First-principles data

Within r²SCAN, tetragonal Sr$_{2}$Ag$_{7}$In [No. 115] is found to have a reflectance (450 nm) of 73 %, a reflectance (550 nm) of 74 %, a reflectance (633 nm) of 79 % and a reflectance (650 nm) of 80 %.

tetragonal LaAgSn$_{2}$ [No. 129] was studied in r²SCAN, where its reflectance (450 nm) equals 48 %, its reflectance (550 nm) equals 50 %, its reflectance (633 nm) equals 52 % and its reflectance (650 nm) equals 54 %.

Within r²SCAN, tetragonal CoNi$_{9}$Ge$_{2}$ [No. 123] is found to have a reflectance (450 nm) of 62 %, a reflectance (550 nm) of 67 %, a reflectance (633 nm) of 69 % and a reflectance (650 nm) of 70 %.

tetragonal BaSc$_{4}$In$_{5}$ [No. 123] was studied in r²SCAN, where its reflectance (450 nm) equals 51 %, its reflectance (550 nm) equals 53 %, its reflectance (633 nm) equals 55 % and its reflectance (650 nm) equals 56 %.

Within r²SCAN, CuGe [P63/mmc] is found to have a reflectance (450 nm) of 82 %, a reflectance (550 nm) of 82 %, a reflectance (633 nm) of 82 % and a reflectance (650 nm) of 82 %.